* BaIr4Ga6 (#187): DFT-r2SCAN E_hull 110 meV atom⁻¹, atomization energy per atom 4.79 eV atom⁻¹, DOS at the Fermi level 0.41 per eV per atom, bare Sommerfeld coefficient 10.7 mJ/(mol K²), density ρ 11.59 g/cm^3, formation energy with SOC -0.458 eV atom⁻¹